At the DFT (r2SCAN) level, TaRu₂P [#63] shows a shortest Ru–P bond length of 2.31 Å and a shortest Ta–P bond length of 2.56 Å.
At the r2SCAN with HSE06 band edges level, a Se vacancy defect in chalcopyrite silver selenogallate shows a (2+/0) defect level above the top of the valence band of 0.56 eV, a (2+/0) defect level below the bottom of the conduction band of 0.84 eV, a (0/−) defect level above the top of the valence band of 0.98 eV and a (0/−) defect level below the bottom of the conduction band of 0.42 eV.
According to DFT (r2SCAN), LaAg₄Zn [#216] has a real relative permittivity (n² − k²) at 633 nm of -13 and an Im(ε) at 633 nm of 21.
At the r2SCAN+rVV10 level, the Al(OH)₂Br·2H₂O (100) surface [#15] (top layer a half layer of H, then a half layer of H and O) shows a γ_surf of 0.30 J/m^2.